Simulation summary

r2SCAN meta-GGA predicts that orthorhombic Pt3Cu6Zn9P2 in Amm2 has a total spin moment of 0.00 μB per formula unit.
r2SCAN+rVV10 predicts that orthorhombic NdAlBi2 in Cmcm (remark: 4f moments left out) has a magnetic moment of 0.00 μB per formula unit.